formula, symmetry, case, method, result
V₆N, P3̄1m, -, SCAN, D(E) averaged from about 0.2 eV below to about 0.2 eV above EF 1.262 states/eV per atom
rock-salt tantalum(IV) carbide, -, -, DFT (LDA), D(E) averaged from about 0.2 eV below to about 0.2 eV above EF 0.305 states/eV per atom; average Fermi velocity 9.668 10⁵ m/s
SnWS₃Se, P3m1, -, MS-PBEl, D(E) averaged from about 0.2 eV below to about 0.2 eV above EF 0.266 states/eV per atom
Lu₃RhO, R3̄c, -, DFT-PBEsol, D(E) averaged from about 0.2 eV below to about 0.2 eV above EF 0.862 states/eV per atom
Ca₂MgPd₄Ga₃, P4̄m2, -, rMS-RPBEl, D(E) averaged from about 0.2 eV below to about 0.2 eV above EF 0.409 states/eV per atom
ScAu₅, -, "slab model of the (010) surface, approximately 8 Å thick", DFT (r2SCAN), D(E) averaged from about 0.2 eV below to about 0.2 eV above EF 0.473 states/eV per atom
In₄Bi, C2/m, -, TM, D(E) averaged from about 0.2 eV below to about 0.2 eV above EF 0.492 states/eV per atom
3R-tantalum(IV) selenide, R3m, -, rVV10, D(E) averaged from about 0.2 eV below to about 0.2 eV above EF 0.846 states/eV per atom; average Fermi velocity 2.511 10⁵ m/s
Ti₃ZnB₄, Pmmm, -, r²SCAN+rVV10, D(E) averaged from about 0.2 eV below to about 0.2 eV above EF 0.183 states/eV per atom
(101̄0) Fe₅Sn surface, P3̄m1, slab thickness = 3.5 Å, DFT-PBEsol, D(E) averaged from about 0.2 eV below to about 0.2 eV above EF 0.813 states/eV per atom; largest single-site spin moment (m_max) 2.759 μB
Zr2TaMn3, P4/mmm, +1.6% uniaxial strain along [001], PBEsol+SOC, D(E) averaged from about 0.2 eV below to about 0.2 eV above EF 0.967 states/eV per atom; largest single-site spin moment (m_max) 0.618 μB; maximum magnitude of the site-projected orbital moment 0.009 μB
MoFeCoSi, F-43m, -, DFT-PBEsol, D(E) averaged from about 0.2 eV below to about 0.2 eV above EF 0.779 states/eV per atom; average Fermi velocity 2.663 10⁵ m/s; DOS spin polarization near EF 30.91 %; Hill shear modulus 78.46 GPa; isotropic Young's modulus in the Voigt–Reuss–Hill (VRH) scheme 213.8 GPa; C11 323.0 GPa